Calculated properties

the mercury tungsten chloride HgWCl<sub>4</sub> (P-1) was studied in r²SCAN+U+rVV10, where its E_above_hull equals 16 meV atom⁻¹ and its crystal density equals 5.99 g/cm^3.

Within r²SCAN+U, the bismuth nickel neptunium oxide BiNiNpO<sub>6</sub> (P-31c) is found to have an E_above_hull of 86 meV atom⁻¹ and a crystal density of 8.10 g/cm^3.

Rb<sub>5</sub>P<sub>2</sub>Br<sub>2</sub> (Cmce) was studied in r²SCAN+rVV10, where its E_above_hull equals 16 meV atom⁻¹, its cohesive energy equals 2.71 eV atom⁻¹ and its crystal density equals 3.36 g/cm^3.

Within r²SCAN, the K-Sr-Sn compound K<sub>10</sub>SrSn<sub>12</sub> (I-43m) is found to have an E_above_hull of 0.0 meV atom⁻¹, a cohesive energy of 2.57 eV atom⁻¹, a crystal density of 3.57 g/cm^3 and a formation energy with SOC of -0.417 eV atom⁻¹.